Computed values

CaSn$_2$Sb$_2$ (space group R$\bar{3}$m)
functional: r2SCAN+rVV10
density of states at the Fermi energy: 0.061 per eV per atom

FeSi2 (space group Fm-3m)
functional: r2SCAN
density of states at the Fermi energy: 0.76 per eV per atom